Simulation summary

compound, space group, system, functional, result
Co9Cu5, Amm2, +3.6% biaxial strain in the (001) plane, PBEsol, longest Cu bond length in the first coordination shell 2.574 angstrom; strain along the (001) plane normal -2.951 %
monoclinic Al5Cu2Ir2Ni, Cm, "(010) biaxial strain, ε = +1.5%", r2SCAN, longest Cu bond length in the first coordination shell 2.864 angstrom; strain along the (010) plane normal -0.543 %